trigonal SrSiV2O8 in P-3 by DFT-r2SCAN -> volume of the conventional unit cell (12 atoms) 159.9 Å³
monoclinic LiCo(SO4)2 in C2/m by r2SCAN+U -> volume of the conventional unit cell 263.8 Å³, number of formula units Z 2